Sn24Ge7SiO40 (P1) was studied in r2SCANh, where its volume of the unit cell equals 1177 Å³ and its number of atoms in the cell equals 72.
Within r2SCAN, Br3Cd2Ge2N3 (No. 146) is found to have a unit cell volume (hexagonal axes) of 549.7 Å³ and a number of formula units Z of 3.
Within r2SCAN+U+rVV10, Cl6CrRb2Ti (No. 15) is found to have a unit cell volume of 1049 Å³ and a number of formula units Z of 4.
Cs2Ag2HfSeS3 (P1) was studied in PBEsol, where its cell volume V equals 256.5 Å³, its number of formula units Z equals 1 and its volume per atom equals 28.50 Å³.
CsPbAlCl6 (P312) was studied in LDA, where its cell volume equals 284.8 Å³ and its number of formula units Z equals 1.
delta-CsI3Pb was studied in PBEsol, where its unit cell volume equals 874.8 Å³ and its number of formula units Z equals 4.
Within r2SCAN, Sr3Ag2Ge2Te (P63/mmc) is found to have a unit-cell volume of 443.4 Å³, a number of formula units Z of 2 and a volume per atom of 27.71 Å³.
Within r2SCAN+rVV10, Nb7O21Sr6 (No. 148) is found to have a volume of the conventional unit cell (hexagonal axes) of 1349 Å³ and a number of atoms in the cell of 102.
Within r2SCAN+U, LiY7Ni7TiF40 (P1) is found to have a cell volume of 796.9 Å³ and a number of atoms in the cell of 56.
Within PBEsol, ZrSnO4 (C2/c) is found to have a unit-cell volume of 273.3 Å³, a number of atoms in the cell of 24 and a volume per atom of 11.39 Å³.
Ag15BS16Se8Sn7Tc (No. 1) was studied in r2SCAN+rVV10, where its unit cell volume equals 1163 Å³ and its number of formula units Z equals 1.
Within LDA, Bi2GeTe4 (No. 166) is found to have a unit cell volume (hexagonal axes) of 633.4 Å³ and a number of atoms in the cell of 21.
Within PBEsol, Cd2SSe (Cm) is found to have a cell volume V (16 atoms) of 421.9 Å³.
Within r2SCAN, O4PY (No. 216) is found to have a unit cell volume of 596.9 Å³ and a number of atoms in the cell of 24.
Pb3SeSnTe3 (No. 160) was studied in r2SCAN+rVV10, where its volume of the conventional unit cell (hexagonal axes, 24 atoms) equals 772.7 Å³.
Nb3O10Ru2 (No. 136) was studied in SCAN, where its volume of the conventional unit cell (Z = 2) equals 337.5 Å³.